Calculations on rhombohedral K$_{3}$SbSe$_{4}$ in R3c, no. 161 with the study of doping limits (r²SCAN+rVV10, against HSE06's band edges) yield an n-type Fermi-level pinning position below the conduction band edge of 0.12 eV. Calculations on InGaS3 in Cmc21 with the study of doping limits (r²SCAN+rVV10, against HSE06's band edges) yield an n-type Fermi-level pinning position below the conduction band edge of -0.17 eV and a p-type doping limit relative to the valence band maximum of 0.66 eV.